Calculated properties

Task: estimate the r2SCAN result for MgMnFe2C in P4/mmm.
Answer: density 5.52 g/cm³

Task: estimate the r2SCAN+rVV10 result for tin gallium zinc indium oxide glass (Ga/(Sn+Ga+Zn+In) = 0.25, Zn/(Sn+Ga+Zn+In) = 0.23, In/(Sn+Ga+Zn+In) = 0.05) (remark: a learned potential made the glass).
Answer: density 6.16 g/cm³